First-principles data

r2SCAN+D4 predicts that Na₂CdI₄ (Cmmm, No. 65) has a unit-cell volume of 504.8 Å³, a number of atoms in the cell of 14 and a volume per atom of 36.06 Å³.